Calculated properties

Within hybrid DFT (HSE06), Mg5Hf2N6 in C222 is found to have a cell volume V of 343.7 Å³ and a number of atoms in the cell of 26. Within DFT (r2SCAN), V2Ru5SiB2 in No. 127 is found to have a cell volume V of 237.0 Å³ and a number of formula units Z of 2. Rh3Ni2CuAl6 in No. 12 was studied in DFT (PBEsol), where its cell volume V (24 atoms) equals 305.5 Å³. Within DFT-LDA, Li2BiAsSnS6 in No. 143 is found to have a cell volume V (11 atoms) of 220.8 Å³. Within r²SCAN+rVV10, AlGeSe in No. 166 is found to have a cell volume V (hexagonal axes, Z = 6) of 435.8 Å³. Within PBEsol+D3(BJ), Ag2ZnPbS4 in No. 82 is found to have a cell volume V of 363.7 Å³ and a number of formula units Z of 2. Within DFT (r2SCAN), NdCu4Ag in No. 216 is found to have a cell volume V of 370.8 Å³ and a number of formula units Z of 4. Within SCAN, platinum (Pt) is found to have a cell volume V of 59.92 Å³ and a number of atoms in the cell of 4. In4BAs2PSb2 in Cm was studied in hybrid DFT (HSE06), where its cell volume V equals 533.2 Å³ and its number of formula units Z equals 2. ScAgHf2O6 in No. 121 was studied in PET-OMat-S (machine-learned potential), where its cell volume V equals 251.5 Å³, its number of formula units Z equals 2 and its volume per atom equals 12.58 Å³. In3BPSb3 in No. 160 was studied in DFT (r2SCAN), where its cell volume V (hexagonal axes, Z = 3) equals 683.1 Å³. Within DFT-LDA, MgAs2O6 in No. 12 is found to have a cell volume V (Z = 2) of 214.8 Å³ and a volume per atom of 11.93 Å³. Within PBE+D3(BJ), V2PAsS6 in Cm is found to have a cell volume V (Z = 2) of 385.7 Å³. BaSn in No. 221 was studied in r²SCAN+rVV10, where its cell volume V equals 74.58 Å³ and its number of formula units Z equals 1. Within r²SCAN+D4, Ta3Te4S2 in No. 12 is found to have a cell volume V of 458.1 Å³, a number of atoms in the cell of 18 and a volume per atom of 25.45 Å³. Within DFT (r2SCAN), IrRh3 in I4/mmm is found to have a cell volume V of 110.6 Å³ and a number of formula units Z of 2. Within DFT (PBE), CoGeTe in No. 14 is found to have a cell volume V (12 atoms) of 219.5 Å³. TiHfS3Se in P3m1 was studied in vdW-DF-cx, where its cell volume V equals 124.7 Å³ and its number of formula units Z equals 1. Y2In2S in No. 166 was studied in vdW-DF2, where its cell volume V (hexagonal axes, 15 atoms) equals 432.1 Å³. Within r²SCAN+rVV10, LaEuBr4 in No. 15 is found to have a cell volume V of 744.7 Å³ and a number of atoms in the cell of 24. Within DFT-LDA, AsAlNP in No. 160 is found to have a cell volume V (hexagonal axes, Z = 3) of 192.5 Å³. L12 Fe3Ni was studied in EAM (force field), where its cell volume V equals 46.38 Å³, its number of atoms in the cell equals 4 and its volume per atom equals 11.59 Å³. Within DFT (r2SCAN), K2TiS3 in No. 15 is found to have a cell volume V of 637.7 Å³, a number of atoms in the cell of 24 and a volume per atom of 26.57 Å³. ordered Ge0.2Sn0.8Se0.2Te0.8 in No. 107 was studied in hybrid DFT (HSE06), where its cell volume V (20 atoms) equals 609.4 Å³.